Calculated properties

compound  space group  method  formation energy per atom [eV atom⁻¹]
NiZr4P  #124  DFT-PBEsol  -0.72
AlZn4Zr5  #123  DFT-PBEsol  -0.32
AuNa2P  #63  DFT (r2SCAN)  -0.57
Ga3Ni2Co11  #166  DFT (r2SCAN)  -0.07
Lu5Si3  #193  vdW-DF3-opt2  -0.71
InB4P3Sb2  #160  rev-vdW-DF2  0.18
Hg2CdTe3  #22  DFT (r2SCAN)  -0.07
PtTa4  #12  PET-OMat-S (machine-learned potential)  -0.21
Be2W  #227  DFT (r2SCAN)  -0.32
AgNa2PSe4  #82  r²SCAN+rVV10  -0.62
Sc4Ir8GaAl2Sn  P4/mmm  DFT-PBEsol  -0.84
K3Ag3MgBr8  R-3m  r²SCAN+rVV10  -1.27